First-principles data

monoclinic Zr₃SnO₈ [P2] by an optimally tuned hybrid (PBE-based, with a spin-orbit correction) -> calculated excess of the least direct gap over the band gap, by the optimally tuned hybrid 0.13 eV
beta-sodium gallate by an optimally tuned hybrid (PBE-based, with a spin-orbit correction) -> calculated excess of the least direct gap over the band gap, by the optimally tuned hybrid 0.00 eV
monoclinic Sr₂LaGa₁₁O₂₀ [Cm] by an optimally tuned hybrid (PBE-based, with a spin-orbit correction) -> calculated excess of the least direct gap over the band gap, by the optimally tuned hybrid 0.04 eV